First-principles data

[r2SCAN meta-GGA] Ge1 Nb9 Ni4 in I4/mcm, #140, (100)-oriented surface, a half-occupied layer of NbGe termination above Nb: outer atoms move out from slab middle (Nb) = -0.57 Å, outer atoms move out from slab middle (Ge) = -0.10 Å
[r2SCAN meta-GGA] ZrHg3 in Pm-3m, (100) surface, ending in half a plane of Hg over ZrHg: outer atoms move out from slab middle (Hg) = -0.02 Å
[r2SCAN meta-GGA] AuV2S4 in Imm2, (010) surface, ending in half a plane of Au over 2 S: outer atoms move out from slab middle (Au) = -0.04 Å
[r2SCAN meta-GGA] Zn3(AsO4)2 (trizinc diarsenate) in P2_1/c, #14, (001)-oriented surface, a half-occupied layer of Zn termination above O: outer atoms move out from slab middle (Zn) = -1.02 Å